Calculated properties

HSE06 run on Be₄SiGe (R-3m, no. 166) (remark: doubtful: it includes the strain energy of another functional's geometry) finished: heat of formation = 0.24 eV per atom
r2SCAN run on Fr2HgF4 (I4/mmm) finished: heat of formation = -2.36 eV per atom
r2SCAN run on Y₄AuGaO (Cmcm, no. 63) finished: heat of formation = -1.39 eV per atom
r2SCAN run on Sc₃RhAl₃Si₂ (P-62m, no. 189) finished: heat of formation = -0.90 eV per atom
r²SCAN+rVV10 run on Na₂TlGdI₆ (C2, no. 5) finished: heat of formation = -1.35 eV per atom
r²SCAN+rVV10 run on TcHBrCl6 (P1) finished: heat of formation = -0.71 eV per atom
r2SCAN run on NiCu3Zn4 (P4/mmm) finished: heat of formation = -0.14 eV per atom
r2SCAN run on Gd2Ge2O7 (P1) finished: heat of formation = -2.77 eV per atom
SevenNet-0 (machine-learned potential) run on LaSeO₃F (P-1, no. 2) finished: heat of formation = -2.44 eV per atom
r2SCAN run on CoNiPt₂ (P4/mmm, no. 123) finished: heat of formation = -0.14 eV per atom
r2SCAN run on LuFe10Ge2 (Immm) finished: heat of formation = -0.12 eV per atom
r²SCAN+rVV10 run on Ba₂Au₂BiSb (P-6m2, no. 187) finished: heat of formation = -0.98 eV per atom